With AFQMC on cohesion (with the RPA's size correction), we obtain for orthorhombic Sr₃SnS₄ in Pmmm, orthorhombic an auxiliary-field QMC cohesive energy E_coh of 4.53 eV per atom and a correlation share of E_coh of 33 %.
Calculations on Sr2O(CN2) in R-3m with AFQMC on cohesion (with the RPA's size correction) yield an auxiliary-field QMC cohesive energy E_coh of 5.468 eV per atom and a correlation share of E_coh of 37 %.